| formula | space group | theory | highest Cu NQR frequency [MHz] | electric field gradient Vzz at Ga [×10²¹ V/m²] | Ga quadrupolar asymmetry parameter ηQ | size of the Ga NMR quadrupolar coupling CQ [MHz] | highest Ga NQR frequency [MHz] |
|---|---|---|---|---|---|---|---|
| YMgCu₂Ga₂ | P3̄m1, No. 164 | r2SCAN meta-GGA | 4.79 | 6.72 | 0.00 | 27.8 | 13.9 |